DFT results

compound & symmetry & system & theory & remark & result \\
\hline
half-Heusler AlLiGe & - & Ge on the Al site, at the allowed chemical potentials that minimize its formation energy & r2SCAN with HSE06 band edges & - & defect formation energy of the +1 charge state for E$_{F}$ at the valence band edge 0.41 eV; defect formation energy of the 0 charge state for E$_{F}$ at the valence band edge 0.82 eV \\
brannerite-type magnesium metavanadate & - & Mg self-interstitial, at the allowed chemical potentials that minimize its formation energy & r2SCAN with HSE06 band edges & further charges may be stable & defect formation energy of the +2 charge state for E$_{F}$ at the valence band edge -3.21 eV; defect formation energy of the +1 charge state for E$_{F}$ at the valence band edge -0.40 eV \\
CoSbS3 & Pnma & Pr on Sb's site, in the growth that favours it most & r2SCAN with HSE06 band edges & - & defect formation energy of the 0 charge state for E$_{F}$ at the valence band edge 0.71 eV \\
AgGaTe2 & I-42d & Ga on Te's site, in the growth that favours it most & r2SCAN+rVV10 with HSE06 band edges & further charges may be stable & defect formation energy of the 0 charge state for E$_{F}$ at the valence band edge 2.19 eV; defect formation energy of the -1 charge state for E$_{F}$ at the valence band edge 2.68 eV; defect formation energy of the -2 charge state for E$_{F}$ at the valence band edge 4.23 eV \\
monoclinic Li$_{4}$SeO$_{5}$ & #15 & Na at the Li position, 8f site at (0.11, 0.17, 0.44), most favorable growth conditions for the defect & r2SCAN with HSE06 band edges & - & defect formation energy of the 0 charge state for E$_{F}$ at the valence band edge 0.53 eV; defect formation energy of the -2 charge state for E$_{F}$ at the valence band edge 10.88 eV \\
cubic Zn$_{3}$CdS$_{4}$ & #215 & vacant S site, at the allowed chemical potentials that minimize its formation energy & r2SCAN with HSE06 band edges & further charges may be stable & defect formation energy of the +2 charge state for E$_{F}$ at the valence band edge -1.03 eV; defect formation energy of the +1 charge state for E$_{F}$ at the valence band edge 0.67 eV; defect formation energy of the 0 charge state for E$_{F}$ at the valence band edge 1.86 eV; defect formation energy of the -1 charge state for E$_{F}$ at the valence band edge 4.76 eV; defect formation energy of the -2 charge state for E$_{F}$ at the valence band edge 7.64 eV \\
orthorhombic Sr$_{7}$GeN$_{6}$ & #60 & La at the Sr position, 8d site (0.2, 0.39, 0.12), in equilibrium with the host's decomposition products & r2SCAN with HSE06 band edges & - & defect formation energy of the +1 charge state for E$_{F}$ at the valence band edge -1.34 eV; defect formation energy of the 0 charge state for E$_{F}$ at the valence band edge 0.80 eV \\
LaBi3Se6 & P21/m & Fe on La's site, in the growth that favours it most & r2SCAN+rVV10 with HSE06 band edges & - & defect formation energy of the +1 charge state for E$_{F}$ at the valence band edge 1.80 eV; defect formation energy of the 0 charge state for E$_{F}$ at the valence band edge 1.65 eV; defect formation energy of the -1 charge state for E$_{F}$ at the valence band edge 2.06 eV; defect formation energy of the -2 charge state for E$_{F}$ at the valence band edge 3.52 eV \\
tetragonal GaAg$_{2}$BSe$_{4}$ & #82 & Si at the B position, at the allowed chemical potentials that minimize its formation energy & r2SCAN with HSE06 band edges & further charges may be stable & defect formation energy of the +1 charge state for E$_{F}$ at the valence band edge 0.05 eV; defect formation energy of the -1 charge state for E$_{F}$ at the valence band edge 3.75 eV \\
Th2O(PO4)2 & Cmce & O vacancy, site 4a at 0 0 0, in the growth that favours it most & r2SCAN with HSE06 band edges & - & defect formation energy of the +2 charge state for E$_{F}$ at the valence band edge -4.95 eV; defect formation energy of the +1 charge state for E$_{F}$ at the valence band edge -1.41 eV; defect formation energy of the 0 charge state for E$_{F}$ at the valence band edge 3.98 eV; defect formation energy of the -1 charge state for E$_{F}$ at the valence band edge 10.25 eV \\
chalcopyrite ZnGeAs2 & I-42d & Tm on Zn's site, in the growth that favours it most & r2SCAN with HSE06 band edges & further charges may be stable & defect formation energy of the +1 charge state for E$_{F}$ at the valence band edge 1.80 eV; defect formation energy of the 0 charge state for E$_{F}$ at the valence band edge 2.83 eV; defect formation energy of the -1 charge state for E$_{F}$ at the valence band edge 4.32 eV \\
monoclinic Cd$_{2}$Si$_{2}$AsP$_{3}$ & #5 & C at the P position, 2b position, fractional coordinates 0, 0.29, 0.5, optimal growth conditions for forming the defect & r2SCAN with HSE06 band edges & - & defect formation energy of the 0 charge state for E$_{F}$ at the valence band edge 2.82 eV; defect formation energy of the -1 charge state for E$_{F}$ at the valence band edge 2.84 eV \\